DFT (r2SCAN) gives monoclinic BaN6 (space group #11) a highest polar longitudinal frequency of 2240 cm-1.